Calculated properties

* monoclinic ordered In₀.₂₅Ga₀.₂₅Al₀.₅N (Cm, #8): PET-OMAD-S (machine-learned potential) unit-cell volume (16 atoms) 190.4 Å³
* trigonal Li₃CeBi₂ (P3̄m1, #164): hybrid DFT (HSE06) unit-cell volume (6 atoms) 143.3 Å³, volume per atom 23.88 Å³